DFT results

Compound  Space group  Method  Spin-Hall conductivity (SHC) at the r²SCAN level [ħ/e S/cm]  SHC for spin along the spin-current direction (r2SCAN) [ħ/e S/cm]
Zr-Au compound ZrAu3  Pmmn  r2SCAN, intrinsic part, bands filled at 300 K  370  114